Computed values

r²SCAN predicts that LiSrLuS3 (space group C2/m) has a distance between the nearest lithium and sulfur atoms of 2.49 Å, a distance between the nearest lutetium and sulfur atoms of 2.67 Å and a distance between the nearest strontium and sulfur atoms of 2.93 Å.

r2SCAN+rVV10 and r2SCAN gives In2Sr3As4 (space group Pnnm, no. 58) a wavenumber of the most intense infrared band of 170 cm⁻¹, an integrated molar absorption coefficient of the strongest IR band of 799 km/mol, a ΣI_IR of 2347 km/mol and a wavenumber of the highest-lying longitudinal polar phonon of 227 cm⁻¹.